compound  space group  functional  result
tetragonal La₂CoAlO₆  P4/mmm  rev-vdW-DF2  unit cell volume (10 atoms) 109.1 Å³
cubic HfPt₂  Fm3̄m  DFT (r2SCAN)  unit cell volume (12 atoms) 239.2 Å³
tetragonal FePtNi₆  P4/mmm  PET-OMat-S (machine-learned potential)  unit cell volume (Z = 1) 92.50 Å³
trigonal RbTlPaCl₆  P3̄1c  r²SCAN+rVV10  unit cell volume (18 atoms) 622.8 Å³
trigonal TiCo₂P₂  P3̄m1  DFT (r2SCAN)  unit cell volume 64.08 Å³; number of formula units Z 1; volume per atom 12.82 Å³
hexagonal TaSiC₂  P6₃mc  DFT (r2SCAN)  unit cell volume (Z = 2) 98.16 Å³
rhombohedral TaVCN  R3m  AM05  unit cell volume (hexagonal axes, Z = 3) 117.6 Å³; volume per atom 9.800 Å³
monoclinic BiSbTe₃  P2₁/m  PET-OMAD-S+D3(BJ) (machine-learned potential)  unit cell volume 305.8 Å³; number of formula units Z 2
cubic KNa₄Ag₃F₁₂  Im3̄  DFT (r2SCAN)  unit cell volume (40 atoms) 558.4 Å³
Sr2CuO2Br2  I4/mmm  DFT (r2SCAN)  unit cell volume 284.5 Å³; number of atoms in the cell 14
rhombohedral Fr₄ZnP₂  R3̄m  DFT (r2SCAN)  unit cell volume (hexagonal axes) 952.8 Å³; number of atoms in the cell 21
trigonal Mg₂GeTeBr₄  P3m1  r²SCAN+rVV10  unit cell volume (Z = 2) 449.3 Å³; volume per atom 28.08 Å³
hexagonal In₂GaAlO₆  P6̄m2  PBEsol+D3(BJ)  unit cell volume 112.6 Å³; number of formula units Z 1; volume per atom 11.26 Å³
orthorhombic Ca₅BC₄Cl₃  Cmcm  DFT (r2SCAN)  unit cell volume 1002 Å³; number of atoms in the cell 52; volume per atom 19.26 Å³
Ta3Te4  P63/m  DFT (r2SCAN)  unit cell volume (Z = 2) 366.9 Å³
orthorhombic PtRh₂Zn  Cmmm  DFT (PBEsol)  unit cell volume 110.6 Å³; number of formula units Z 2
Sb  Pm-3m  WC  unit cell volume 28.61 Å³; number of atoms in the cell 1; volume per atom 28.61 Å³
Nb  Pm-3n  DFT (r2SCAN)  unit cell volume 148.0 Å³; number of atoms in the cell 8
Zr2CuGe2  C2/m  DFT (r2SCAN)  unit cell volume 344.4 Å³; number of formula units Z 4
orthorhombic Au₂NiIn  Pmmm  DFT (PBE)  unit cell volume (4 atoms) 67.49 Å³
tetragonal HfCuGe₂  P4/nmm  PET-OMAD-S (machine-learned potential)  unit cell volume 126.6 Å³; number of atoms in the cell 8
monoclinic CaTlSbI₄Br₂  C2  DFT (PBEsol)  unit cell volume 730.0 Å³; number of atoms in the cell 18
Zr3RuPt2  P4/mmm  DFT (PBEsol)  unit cell volume 106.6 Å³; number of atoms in the cell 6; volume per atom 17.77 Å³
monoclinic Sc₂InN₃  C2/c  DFT (r2SCAN)  unit cell volume (Z = 4) 283.3 Å³
fluorite-type LuH₂  Fm3̄m  DFT (PBE)  unit cell volume 126.4 Å³; number of atoms in the cell 12
monoclinic K₂Pt(CN)₄  P2₁/c  hybrid DFT (HSE06)  unit cell volume (22 atoms) 469.3 Å³; volume per atom 21.33 Å³
cubic Ni  Fm3̄m  AM05  unit cell volume 41.44 Å³; number of atoms in the cell 4; volume per atom 10.36 Å³
NaSrYH6  P3  DFT (r2SCAN)  unit cell volume 112.6 Å³; number of atoms in the cell 9
KNa2Tl3Cl6  C2/m  r²SCAN+rVV10  unit cell volume 673.4 Å³; number of atoms in the cell 24; volume per atom 28.06 Å³
AgNSiO  Cmcm  rVV10  unit cell volume (16 atoms) 281.3 Å³
rhombohedral Sn₃GeSe₄  R3m  DFT (PBEsol)  unit cell volume (hexagonal axes) 619.7 Å³; number of formula units Z 3
BaMo2O4  Imma  DFT (PBEsol)  unit cell volume 378.3 Å³; number of formula units Z 4